Simulation summary

According to r²SCAN+SOC, the (001) surface plane of Ag₂In [Cmcm] (t_film = 4.8 Å) has a work function Φ of 4.3 eV.
According to r2SCAN, the (10-11) surface of UB2 [P6/mmm] has a work function Φ of 3.1 eV. In experiments on UB2 (P6/mmm), the work function is 3.3 eV (extrapolated to 0 K from linear high-temperature dependence).
According to r²SCAN+rVV10, the (01-15) surface plane of AgTe₄ [R-3m] has a work function Φ of 5.0 eV.
According to r2SCAN, the (210) surface plane of ZrPdSb [Pnma] has a work function Φ of 4.2 eV.